Simulation summary

At the r2SCAN level, orthorhombic BaTaN2 (Cmce) shows a c-axis hole effective mass of 0.41 mₑ, a mh* (∥ b) of 0.53 mₑ and a hole effective mass along [100] of 1.4 mₑ.

According to r²SCAN+rVV10, tetragonal RbKCu4P2 (I-4m2) has a mh (∥ ab) of 0.41 mₑ and a c-axis hole effective mass of 1.4 mₑ.

According to r2SCAN, monoclinic Sr2YNpO6 (P2_1/c) has a c-axis hole effective mass of 6.8 mₑ and a mh* (∥ b) of 8.4 mₑ.

According to r²SCAN+U+rVV10, trigonal RbNiCrCl6 (P312) has a mh (∥ ab) of 12 mₑ and a c-axis hole effective mass of 17 mₑ.

According to r2SCAN, orthorhombic La3NbO4S3 (Pna2_1) has a mh* (∥ b) of 1.9 mₑ, a hole effective mass along [100] of 3.2 mₑ and a c-axis hole effective mass of 3.2 mₑ.

At the r²SCAN+rVV10 level, Ca2PdCl8 (C2/m) shows a mh* (∥ b) of 1.7 mₑ, a hole effective mass at 31° from the normal to the ab plane of 12 mₑ and a hole mass along an axis tilted 5° from [10−1] of 28 mₑ.

According to r²SCAN+rVV10, CaYInBr6 (P-31c) has a mh (∥ ab) of 0.84 mₑ and a c-axis hole effective mass of 0.73 mₑ.

At the r²SCAN+rVV10 level, rhombohedral Ag2CdGeCl6 (R3) shows a mh (∥ ab) of 2.1 mₑ and a c-axis hole effective mass of 1.7 mₑ.